Computed values

- Cu2SiSe3 (space group Cc): DFT-r2SCAN (remark: signs depend on the cell's orientation) piezoelectric strain constant d11 0.7 pC/N, piezoelectric strain constant d12 0.0 pC/N, piezoelectric strain constant d13 -0.7 pC/N, piezoelectric strain constant d15 -0.8 pC/N, piezoelectric strain constant d24 0.6 pC/N, piezoelectric strain constant d26 0.0 pC/N
- tetragonal Bi2SmO4I (space group P4/mmm), temperature: 600 K: DFT-r2SCAN intragranular κ_lat along the a axis (grain size 100 nm) 3.1 W/mK, lattice thermal conductivity along the b axis within a single 100 nm grain 3.1 W/mK, c-axis lattice thermal conductivity of a single 100 nm grain 0.52 W/mK
- tetragonal TiZrN2 (space group P4/mmm): DFT-r2SCAN interband contribution to ε2 at 0.5 eV 12, interband contribution to ε2 at 0.75 eV 3.9, interband contribution to ε2 at 1 eV 2.8, interband contribution to ε2 at 1.25 eV 2.6, interband contribution to ε2 at 1.5 eV 3.0, interband contribution to ε2 at 2 eV 1.2
- KYTe2 (space group R-3m), electrons: r²SCAN+SOC S (300 K, doping 1e+18 cm⁻³) -537 μV K⁻¹, S (300 K, doping 1e+19 cm⁻³) -340 μV K⁻¹, S (300 K, doping 1e+20 cm⁻³) -158 μV K⁻¹, S (300 K, doping 1e+21 cm⁻³) -45 μV K⁻¹
- tetragonal SnGe4C (space group I-4m2), under 1 GPa: PET-OMat-S (machine-learned potential) atomic volume 21 Å3/atom
- La4N2S (space group C2/m): DFT-r2SCAN number of electrons in occupied 3p states per S atom 4.6, occupied S 3p band center relative to the Fermi level -4.17 eV
- HgAlTlSnBr4 (space group Cm): DFT-HSE06 frequency of the lowest Γ-point optical mode (negative values denote imaginary frequencies) -32.34 1/cm
- monoclinic Np2RbCs3Se6 (space group C2/m): r²SCAN+rVV10 b-axis hole mass mh,b 0.89 m0, hole effective mass along c 2.7 m0, effective mass of holes normal to the (100) plane 7.8 m0
- Ag2Sn2Bi (space group P4/mbm): DFT-r2SCAN ħω_p (intraband, unscreened) 5.80 eV, minimum unscreened plasma energy over polarizations 5.55 eV, lowest bulk plasmon energy 11.03 eV, −ε′/ε″ (633 nm) 1.1, solar-weighted absorptance of an optically thick sample 20 %, visible light transmission (VLT) through a 10 nm film 15 %
- D03 triiron silicide, +1.2% strain applied along the [001] axis: DFT-HSE06 average DOS within approximately ±0.2 eV of the Fermi level 0.499 states/eV per atom, spin polarisation near the Fermi level -52.87 %, maximum spin magnetic moment on a single atom 2.885 μB [experimental value: unstrained Fe3Si (DO3, Fm-3m): ordered moment = 2.2 μB (for Fe, B site)]
- tetragonal PbCd4S5 (space group I4/mmm): AM05 average DOS within approximately ±0.2 eV of the Fermi level 0.079 states/eV per atom
- Mn2CaO4 marokite: AM05 local spin moment on Mn 2.97 μB [experimental value: ordered moment = 3.6 μB (orthorhombic, for Mn, 4.2 K)]
- AgS2 (space group Cc): r²SCAN+D4 calculated max. energy gap near EF 1.786 eV, calculated E_gap (HOMO-LUMO) 1.786 eV
- Nb5Si3P (space group P63/mcm): DFT-r2SCAN modulus of rigidity (G) 83.9 GPa, Young modulus 220 GPa, ν 0.31, density ρ 6.86 g/cm³, modulus of hydrostatic compression 188 GPa, Ranganathan–Ostoja-Starzewski anisotropy index 0.64
- CdPbHg6Se8 (space group Pm): DFT-r2SCAN optical transition energy (median) 3.495 eV
- CsPbScI6 (space group P312): r²SCAN+rVV10 energy above the convex hull 62 meV per atom, energy of cohesion 3.11 eV per atom, density ρ 4.32 g/cm³, formation energy per atom including spin-orbit coupling -1.203 eV per atom